Simulation summary

formula & space group & system & theory & remark & calculated band gap [eV] & measured \\
\hline
rhombohedral sodium manganese tin iodide Na2MnSnI6 & R3, no. 146 & - & B1WC & - & 2.6 & - \\
LaYSeS & R3m & (11-20) surface, 4.0 Å film & r2SCAN meta-GGA & - & 0.0 & - \\
tetragonal calcium titanium nitride CaTiN2 & I-42d, no. 122 & fixed CaSnN2 cell & DD-RSH-CAM & - & 3.7 & - \\
hexagonal rubidium zinc antimonide RbZnSb & P63/mmc, no. 194 & - & G0W0 with spin-orbit coupling & - & 1.1 & - \\
orthorhombic intermetallic Mg2CrGa3 & Cmcm, no. 63 & - & HSE06 hybrid DFT & - & 0.0 & - \\
CsOH & Cmc21 & - & B3LYP & - & 4.0 & - \\
tetragonal Ag2PO4 & I4/mmm, no. 139 & - & HSE06 hybrid DFT & - & 0.0 & - \\
TmPtP & P-6m2 & - & HSE06 hybrid DFT & 4f levels left out & 0.0 & - \\
orthorhombic lithium platinum indium oxide LiPtInO4 & Imma, no. 74 & - & r2SCAN meta-GGA & - & 2.1 & - \\
tetragonal intermetallic In2GaSn & P4/mmm, no. 123 & - & r2SCAN+rVV10 & - & 0.0 & - \\
orthorhombic intermetallic PtFe & Pmma, no. 51 & - & HSE06 hybrid DFT & - & 0.0 & PtFe (P4/mmm): band gap 0 eV (metallic, no gap) \\
Sc2SbAsO6 & R3m & -1.6% biaxial strain in the (10-10) plane & DFT (PBEsol) & - & 3.5 & - \\